Computed values

r2SCAN+rVV10 gives K8As2Te (space group Immm, #71) an E_above_hull of 2 meV/atom, an E_coh of 2.12 eV atom⁻¹, a D_calc of 2.53 g/cm^3 and an energy of formation including the spin-orbit interaction of -0.666 eV atom⁻¹.

r²SCAN predicts that YPdF5 (space group P-1, #2) has an E_above_hull of 117 meV/atom, an E_coh of 4.85 eV atom⁻¹ and a D_calc of 4.19 g/cm^3.